Au₆Pd₅Ti [#65] by r2SCAN -> Ti 3d orbital occupancy per atom 2.7, occupied Ti 3d band center relative to the Fermi level -2.74 eV, Pd 4d orbital occupancy per atom 9.4, occupied Pd 4d band center relative to the Fermi level -2.46 eV, Au 5d orbital occupancy per atom 9.7, occupied Au 5d band center relative to the Fermi level -4.60 eV
Hf4AlC2S [P-6m2] by r2SCAN -> interband contribution to ε_2 at 0.5 eV 38, interband contribution to ε_2 at 0.75 eV 36, interband contribution to ε_2 at 1 eV 28, interband contribution to ε_2 at 1.25 eV 20, interband contribution to ε_2 at 1.5 eV 21, interband contribution to ε_2 at 2 eV 15